Calculated properties

Compound  Symmetry  Case  Method  Remark  Surface energy [J m-2]
lithium scandium selenide (LiScSe2)  R-3m  (10-14) facet  r²SCAN+rVV10  -  0.6
Hf8Ga4N  P4/mmm  (112) surface  r2SCAN  -  1.9
cesium copper gallium chloride (Cs2CuGaCl6)  Fm-3m  (311) facet  r2SCAN  perhaps lowered by a distortion  0.1
Li-Pt-Ga compound LiPtGa  P6_3/mmc  (0001) facet  r2SCAN  -  0.8